Simulation summary

Calculations on Dy1 Po2 Tl1 (R-3m) with r²SCAN+rVV10 shifted to the HSE06 gap yield a refractive index at 589 nm (across c) of 4.33 and a refractive index at 589 nm (along c) of 4.27.
Calculations on lead hexacyanoferrate(II) (Pb2Fe(CN)6) (P-3) with r²SCAN+rVV10 shifted to the HSE06 gap yield a refractive index at 589 nm (across c) of 2.09 and a refractive index at 589 nm (along c) of 1.99.
Calculations on C16H12ClNO2S (Cc) with r²SCAN+rVV10 shifted to the HSE06 gap yield a refractive index at 589 nm (along b) of 1.94, a refractive index at 589 nm (along a) of 2.12 and a refractive index at 589 nm (along c) of 2.51.
With r²SCAN+rVV10 shifted to the HSE06 gap, we obtain for C6H6AgBF4N4 (Pc) a refractive index at 589 nm (at 55° from a) of 1.52, a refractive index at 589 nm (along b) of 1.78 and a refractive index at 589 nm (at 30° from c) of 1.85.
With r²SCAN+rVV10 shifted to the HSE06 gap, we obtain for C8H10ClN3O2 (P-1) a refractive index at 589 nm (at 35° from b) of 1.61, a refractive index at 589 nm (at 43° from a) of 1.82 and a refractive index at 589 nm (at 51° from c) of 1.89.
Calculations on Li2 Pa1 Se3 (Immm) with r²SCAN shifted to the HSE06 gap yield a refractive index at 589 nm (along a) of 2.62, a refractive index at 589 nm (along b) of 2.63 and a refractive index at 589 nm (along c) of 2.48.
With r²SCAN+rVV10 shifted to the HSE06 gap, we obtain for Ba1 Cs2 Pb1 Sb2 (Pmc21) a refractive index at 589 nm (along a) of 3.96, a refractive index at 589 nm (along b) of 3.94 and a refractive index at 589 nm (along c) of 3.66.
With r²SCAN shifted to the HSE06 gap, we obtain for Ag1 Bi1 O6 Sr2 (P21/c) a refractive index at 589 nm (at 4° from c) of 2.15, a refractive index at 589 nm (along b) of 2.69 and a refractive index at 589 nm (nearly perpendicular to the bc plane) of 2.84.
With r²SCAN+rVV10 shifted to the HSE06 gap, we obtain for tin sesquiselenide (Sn2Se3) (Cc) a refractive index at 589 nm (along b) of 2.83, a refractive index at 589 nm (at 17° from a) of 3.42 and a refractive index at 589 nm (at 36° from c) of 3.90.
With r²SCAN+rVV10 shifted to the HSE06 gap, we obtain for Ag1 Bi1 S4 Sr2 (P2/m) a refractive index at 589 nm (at 33° from a) of 2.70, a refractive index at 589 nm (along b) of 2.84 and a refractive index at 589 nm (at 13° from c) of 2.98.
With r²SCAN shifted to the HSE06 gap, we obtain for F8 Fr3 Te1 (I-42m) a refractive index at 589 nm (across c) of 1.55 and a refractive index at 589 nm (along c) of 1.51.
With r²SCAN shifted to the HSE06 gap, we obtain for C3 Cs3 I1 O9 Pb2 (C2/m) a refractive index at 589 nm (nearly perpendicular to the bc plane) of 1.76, a refractive index at 589 nm (along b) of 1.80 and a refractive index at 589 nm (at 7° from c) of 1.85.
With r²SCAN shifted to the HSE06 gap with spin–orbit coupling, we obtain for Bi1 Mg1 Sb1 Sr2 (Cmc21) a refractive index at 589 nm (along a) of 4.13, a refractive index at 589 nm (along b) of 4.13 and a refractive index at 589 nm (along c) of 3.98.
Calculations on Pa1 Pm2 Rb2 S6 (C2/m) with r²SCAN+rVV10 shifted to the HSE06 gap yield a refractive index at 589 nm (nearly perpendicular to the ab plane) of 2.04, a refractive index at 589 nm (at 4° from a) of 2.49 and a refractive index at 589 nm (along b) of 2.66.
Calculations on Sr2CmNbO6 (P21/c) with r²SCAN shifted to the HSE06 gap yield a refractive index at 589 nm (nearly perpendicular to the ab plane) of 2.10, a refractive index at 589 nm (at 4° from a) of 2.11 and a refractive index at 589 nm (along b) of 2.11.
With r²SCAN shifted to the HSE06 gap, we obtain for Cs1 Li1 S3 Zr1 (Cmcm) a refractive index at 589 nm (along a) of 2.81, a refractive index at 589 nm (along b) of 2.37 and a refractive index at 589 nm (along c) of 2.72.
With r²SCAN+rVV10 shifted to the HSE06 gap, we obtain for Br1 Te1 U1 (Pmmn) a refractive index at 589 nm (along a) of 1.79, a refractive index at 589 nm (along b) of 2.65 and a refractive index at 589 nm (along c) of 2.27.
With r²SCAN+rVV10 shifted to the HSE06 gap, we obtain for F2 H2 N1 P1 (P21/c) a refractive index at 589 nm (along b) of 1.57, a refractive index at 589 nm (at 14° from c) of 1.57 and a refractive index at 589 nm (at 11° from a) of 1.67.
With r²SCAN+rVV10 shifted to the HSE06 gap, we obtain for C18H11N3O2 (P1) a refractive index at 589 nm (at 37° from b) of 1.76, a refractive index at 589 nm (at 29° from c) of 2.39 and a refractive index at 589 nm (at 43° from a) of 4.43.
With r²SCAN shifted to the HSE06 gap, we obtain for Cu1 O8 W2 Y1 (P-1) a refractive index at 589 nm (at 8° from c) of 2.13, a refractive index at 589 nm (nearly perpendicular to the bc plane) of 2.41 and a refractive index at 589 nm (at 28° from b) of 2.56.
Calculations on ordered Bi2TeO8ICl (Cc) with r²SCAN shifted to the HSE06 gap with spin–orbit coupling yield a refractive index at 589 nm (at 28° from c) of 2.19, a refractive index at 589 nm (at 14° from a) of 2.25 and a refractive index at 589 nm (along b) of 2.26.
With r²SCAN+rVV10 shifted to the HSE06 gap, we obtain for As3 Cs1 Si3 (Pbam) a refractive index at 589 nm (along a) of 3.19, a refractive index at 589 nm (along b) of 3.01 and a refractive index at 589 nm (along c) of 3.43.
Calculations on C30H40FeN2S6 (P-1) with r²SCAN+rVV10 shifted to the HSE06 gap yield a refractive index at 589 nm (at 51° from a) of 1.71, a refractive index at 589 nm (at 41° from c) of 1.98 and a refractive index at 589 nm (at 49° from c) of 2.25.
With r²SCAN shifted to the HSE06 gap with spin–orbit coupling, we obtain for Bi7 O21 Ta1 Ti4 (C2) a refractive index at 589 nm (nearly perpendicular to the bc plane) of 2.47, a refractive index at 589 nm (along b) of 2.47 and a refractive index at 589 nm (at 3° from c) of 2.54.